Formula & Symmetry & Functional & Result \\
\hline
TaNb3Ti2C3 & P3m1 & PET-MAD-S 1.6 (machine-learned potential) & volume of the conventional unit cell (9 atoms) 123.6 Å³ \\
YCaSi$_2$Te$_6$ & R3 & r2SCAN+rVV10 & unit cell volume (hexagonal axes, Z = 3) 974.7 Å³ \\
Ti$_6$InAlC$_2$ (titanium indium aluminum carbide) & P4/mmm & PBE & volume of the conventional unit cell (10 atoms) 149.5 Å³; volume per atom 14.95 Å³ \\
intermetallic MgIrZn$_2$ & P4/mmm & PBEsol & unit cell volume (Z = 1) 57.02 Å³ \\
double perovskite BiNaCs$_2$Cl$_6$ & - & r2SCAN+rVV10 & conventional cell volume (Z = 4) 1248 Å³ \\
MgNSe$_3$ & R$\bar{3}$ & PBE+D3(BJ) & volume of the conventional unit cell (hexagonal axes, Z = 6) 591.7 Å³; volume per atom 19.72 Å³ \\
Ti3Mo2Co & P4/mmm & SevenNet-0 (machine-learned potential) & cell volume V 90.28 Å³; number of formula units Z 1 \\
GeSi5N8 & I-4 & PBEsol & volume of the unit cell 276.1 Å³; number of atoms in the cell 28; volume per atom 9.862 Å³ \\
TlSe-type GaInSe$_2$ & I4/mcm & PET-OMAD-S (machine-learned potential) & unit cell volume 394.6 Å³; number of formula units Z 4 \\
intermetallic Ti$_6$Rh$_5$Pt & Immm & r2SCAN & unit-cell volume (Z = 2) 356.4 Å³; volume per atom 14.85 Å³ \\
RbCdMnBr$_5$ (rubidium cadmium manganese bromide) & C2/c & r2SCAN+U+rVV10 & unit-cell volume 1052 Å³; number of formula units Z 4 \\
L11 PtCo & - & PBE & volume of the conventional unit cell (hexagonal axes, 6 atoms) 81.86 Å³; volume per atom 13.64 Å³ \\
Li6NBr3 & Fm-3m & rSCAN & volume of the conventional unit cell 717.0 Å³; number of atoms in the cell 40; volume per atom 17.92 Å³ \\
CdFeO2 & P4/mmm & PBEsol & volume of the conventional unit cell (4 atoms) 45.78 Å³ \\
BaEu2NiO5 & Immm & r2SCAN & conventional cell volume (18 atoms) 254.1 Å³ \\
La$_4$YAl$_3$O$_{12}$ (lanthanum yttrium aluminum oxide) & P$\bar{1}$ & MACE-MPA-0 (machine-learned potential) & unit cell volume (20 atoms) 245.8 Å³ \\
TaF4 & I4/mmm & LDA & unit cell volume 118.2 Å³; number of atoms in the cell 10 \\
Ti$_{17}$Ru$_{25}$Rh$_6$Ge$_{16}$ (titanium ruthenium rhodium germanide) & I$\bar{4}$3m & r2SCAN & unit-cell volume 1775 Å³; number of atoms in the cell 128 \\
SrAl$_2$TiO$_6$ (strontium aluminum titanium oxide) & R32 & PBEsol & unit cell volume (hexagonal axes, 30 atoms) 303.1 Å³ \\
Cu2HgSnSeS3 & Cm & r2SCAN & conventional cell volume 353.9 Å³; number of atoms in the cell 16 \\
Mg$_2$ZnO$_3$ (magnesium zinc oxide) & P$\bar{3}$m1 & r2SCAN+D4 & conventional cell volume 112.3 Å³; number of atoms in the cell 12 \\
intermetallic Li$_3$SmTl$_4$ & P4/mmm & r2SCAN & volume of the unit cell 183.1 Å³; number of atoms in the cell 8 \\
Cs5ReO6 & C2/m & r2SCAN & volume of the conventional unit cell (Z = 2) 526.6 Å³ \\
Ti$_3$ZnN (titanium zinc nitride) & Pm$\bar{3}$m & r2SCAN & cell volume V (5 atoms) 68.20 Å³ \\